Computed values

With r2SCAN meta-GGA, we obtain for SrTa2O6 (C2/m) a lattice vibrational free energy at 50 K of 67 meV atom⁻¹, a lattice vibrational free energy at 100 K of 65 meV atom⁻¹, a lattice vibrational free energy at 200 K of 54 meV atom⁻¹, a lattice vibrational free energy at 298 K of 35 meV atom⁻¹, a lattice vibrational free energy at 600 K of -57 meV atom⁻¹ and a lattice vibrational free energy at 1000 K of -234 meV atom⁻¹.